Calculated properties

Task: estimate the r2SCAN+rVV10 result for the SrMg2As2(0001) (P-3m1)/Ba2NF(10-14) (R-3m) interface, coincidence cell 2.
Answer: work of separation 1.10 J/m², shortest distance across 2.03 Å and interface dipole 2.01 eV

Task: estimate the r2SCAN+rVV10 result for the YNi2(111) (Fd-3m)/Ba3P2O8(0001) (R-3m) interface (remark: this method failed a lab check: work of separation).
Answer: work of separation 0.76 J/m²

Q: What does r2SCAN+rVV10 give for the Sr3GaN3(0001) (P6_3/m)/TeO2(110) (P4_12_12) interface?
A: The work of separation is 1.93 J/m², the shortest distance across is 1.92 Å and the interface dipole is -0.62 eV.

Task: estimate the r2SCAN+rVV10 result for Fm-3m NaI(100) on Fm-3m SnTe(100).
Answer: work of separation 0.398 J/m², shortest distance across 3.28 Å and interface dipole -0.368 eV

Q: What does r2SCAN+rVV10 give for the YGe3(021) (Cmcm)/MoO3(100) (Pnma) interface (remark: this method failed a lab check: work of separation)?
A: The work of separation is 0.926 J/m².

Task: estimate the r2SCAN+rVV10 result for the RbYS2(0001) (R-3m)/RuAl2(001) (Fddd) interface.
Answer: work of separation 0.34 J/m², shortest distance across 3.58 Å and interface dipole -2.76 eV

Q: What does r2SCAN+rVV10 give for the Ti5Si3(10-10) (P6_3/mcm)/BaZnF4(010) (Cmc2_1) interface (remark: this method failed a lab check: work of separation)?
A: The work of separation is 1.31 J/m².

Q: What does r2SCAN+rVV10 give for Re(0001) on YF3(001) (β-YF3 structure) (remark: this method failed a lab check: a work of adhesion's change between two substrates)?
A: The work of separation is 0.75 J/m², the work of adhesion (at most twice the metal's surface energy) is 0.75 J/m² and the contact angle is 140 degrees.

Q: What does r2SCAN+rVV10 give for Fm-3m Au(111) on P6/mmm SrPd5(10-10)?
A: The work of separation is 2.60 J/m², the shortest distance across is 2.57 Å and the contact potential is -0.10 eV.

Q: What does r2SCAN+rVV10 give for I4/mmm In(110) on Fd-3m ZrMo2(100)?
A: The work of separation is 3.36 J/m², the shortest distance across is 2.83 Å and the contact potential is 0.155 eV.

Q: What does r2SCAN+rVV10 give for Fm-3m Co2FeSi(110) on Fm-3m Pd(110)?
A: The work of separation is 4.39 J/m², the shortest distance across is 2.39 Å and the contact potential is 0.119 eV.

Q: What does r2SCAN+rVV10 give for Pm-3m TiIr3(110) on Pnma Ca2GeO4(010) (remark: this method failed a lab check: work of separation)?
A: The work of separation is 1.63 J/m².

Q: What does r2SCAN+rVV10 give for the TiB(001) (Pnma)/Cu(110) (Fm-3m) interface, coincidence cell 3?
A: The work of separation is 3.62 J/m², the shortest distance across is 2.01 Å and the contact potential is -0.880 eV.

Q: What does r2SCAN+rVV10 give for the ScPt(110) (Pm-3m)/Ag2SiO3(010) (P2_12_12_1) interface (remark: this method failed a lab check: work of separation)?
A: The work of separation is 2.72 J/m².

Q: What does r2SCAN+rVV10 give for Fm-3m Pt(100) on Fm-3m VN(100)?
A: The work of separation is 2.73 J/m², the shortest distance across is 2.04 Å and the contact potential is 1.97 eV.

Q: What does r2SCAN+rVV10 give for the SnF3(100) (Fm-3m)/HoNiSb(100) (F-43m) interface?
A: The work of separation is 1.05 J/m², the shortest distance across is 2.22 Å and the interface dipole is 0.948 eV.

Task: estimate the r2SCAN+rVV10 result for the BaTiO3(11-20) (R3m)/BP(110) (F-43m) interface.
Answer: work of separation 1.56 J/m², shortest distance across 1.45 Å and interface dipole -1.73 eV

Q: What does r2SCAN+rVV10 give for Fm-3m Mg2Ge(111) on P63/m AcCl3(10-10)?
A: The work of separation is 0.32 J/m², the shortest distance across is 2.67 Å and the interface dipole is -0.42 eV.

Task: estimate the r2SCAN+rVV10 result for P4/mmm BaNb4O6(001) on P-4m2 AlGaAs2(100) [zincblende (110)] (remark: this method failed a lab check: work of separation).
Answer: work of separation 0.75 J/m²

Task: estimate the r2SCAN+rVV10 result for the Sr3Sn2O7(100) (Cmcm)/ZnGa2O4(100) (Fd-3m) interface.
Answer: work of separation 1.68 J/m², shortest distance across 1.83 Å and interface dipole -1.95 eV

Task: estimate the r2SCAN+rVV10 result for a Mo(110)/W2C(111) (ζ-Fe2N structure) stack.
Answer: work of separation 4.64 J/m², work of adhesion (at most twice the metal's surface energy) 4.64 J/m², contact angle 67.9 degrees and spacing 1.64 Å

Q: What does r2SCAN+rVV10 give for the MgAu(110) (Pm-3m)/Co3O4(110) (Fd-3m) interface (remark: this method failed a lab check: work of separation)?
A: The work of separation is 2.38 J/m².

Q: What does r2SCAN+rVV10 give for the MgF2(100) (P4_2/mnm)/LiNbO3(11-20) (R3c) interface?
A: The work of separation is 1.77 J/m², the shortest distance across is 1.82 Å and the interface dipole is 0.62 eV.

Task: estimate the r2SCAN+rVV10 result for Fm-3m Co2MnGe(110) on F-43m GaAs(110) (remark: this method failed a lab check: work of separation).
Answer: work of separation 2.13 J/m²